First-principles data

| Crystal | Space group | Theory | Molar heat capacity C_p at room temperature using the PBEsol functional [J/(mol K)] |
|---|---|---|---|
| hexagonal NbNi₄Ga₄ | P6₃/mmc, no. 194 | PBEsol, quasi-harmonic to first order, at constant pressure, with the electrons' part, if any | 216.9 |
| AgBS2 | I-42d | PBEsol, quasi-harmonic to first order, at constant pressure, with the electrons' part, if any | 81.2 |
| cubic Sc₄Ir₇Si₆ | Im-3m, no. 229 | PBEsol, quasi-harmonic to first order, at constant pressure, with the electrons' part, if any | 391 |
| trigonal RbBiMgPdO₆ | P312, no. 149 | PBEsol, quasi-harmonic to first order, at constant pressure, with the electrons' part, if any | 198 |
| trigonal Y₃PaC₂H₄ | P-3m1, no. 164 | PBEsol, quasi-harmonic to first order, at constant pressure | 156 |
| orthorhombic Y₃Tc₅NiSi₆ | F222, no. 22 | PBEsol, quasi-harmonic to first order, at constant pressure | 344 |
| monoclinic Cu₂Al₂Si₃P₇ | C2, no. 5 | PBEsol, quasi-harmonic to first order, at constant pressure, with the electrons' part, if any | 294 |
| hexagonal PmErCl₆ | P-6, no. 174 | PBEsol, quasi-harmonic to first order, at constant pressure | 192.8 |
| orthorhombic Y₃Ru | Pnma, no. 62 | PBEsol, quasi-harmonic to first order, at constant pressure, with the electrons' part, if any | 100.4 |
| tetragonal SrPd₂Si₂ | I4/mmm, no. 139 | PBEsol, quasi-harmonic to first order, at constant pressure | 121.0 |
| cubic Ti₄C₃N | Pm-3m, no. 221 | PBEsol, quasi-harmonic to first order, at constant pressure, with the electrons' part, if any | 138.4 |
| monoclinic Ni₄BeB₄ | C2/m, no. 12 | PBEsol, quasi-harmonic to first order, at constant pressure, with the electrons' part, if any | 171.0 |
| hexagonal La₇Lu | P6₃/mmc, no. 194 | PBEsol, quasi-harmonic to first order, at constant pressure, with the electrons' part, if any | 206.4 |
| tetragonal MgZn₃Te₄ | P-4m2, no. 115 | PBEsol, quasi-harmonic to first order, at constant pressure | 192.0 |
| cubic TaO | Pm-3m, no. 221 | PBEsol, quasi-harmonic to first order, at constant pressure | 41.0 |
| YRuSi | Pnma | PBEsol, quasi-harmonic to first order, at constant pressure, with the electrons' part, if any | 71.1 |
| Ac4Rh3 | I-43d | PBEsol, quasi-harmonic to first order, at constant pressure, with the electrons' part, if any | 178.5 |
| hexagonal Zr₅Pb₃Sb | P6₃/mcm, no. 193 | PBEsol, quasi-harmonic to first order, at constant pressure, with the electrons' part, if any | 222.3 |
| tetragonal Sm₂CdGe₂ | P4/mbm, no. 127 | PBEsol, quasi-harmonic to first order, at constant pressure, with the electrons' part, if any | 124.5 |
| ScNi2Ga | Fm-3m | PBEsol, quasi-harmonic to first order, at constant pressure | 98.0 |
| cubic La₄As₃ | I-43d, no. 220 | PBEsol, quasi-harmonic to first order, at constant pressure, with the electrons' part, if any | 177.1 |
| Zr2CN | P4/mmm | PBEsol, quasi-harmonic to first order, at constant pressure | 78.4 |
| marcasite-type RuP2 | Pnnm | PBEsol, quasi-harmonic to first order, at constant pressure | 62.4 |
| CaPtAs | I41md | PBEsol, quasi-harmonic to first order, at constant pressure | 73.5 |